At the DFT-r2SCAN level, Ca4HfO6 (calcium hafnium oxide) (space group R-3c) shows an E_f of -3.29 eV atom⁻¹.
At the RPBE level, fluorite-type lutetium dihydride (space group Fm-3m) shows an E_f of -0.56 eV atom⁻¹. Measurements on it find a formation enthalpy of -208 kJ/mol.